formula & symmetry & case & functional & longest In bond length in the first coordination shell [Å] & strain perpendicular to the (001) plane [%] \\
\hline
InZnSiN3 & Cc & +1.2% biaxial strain in the (001) plane & r2SCAN & 2.197 & -0.790 \\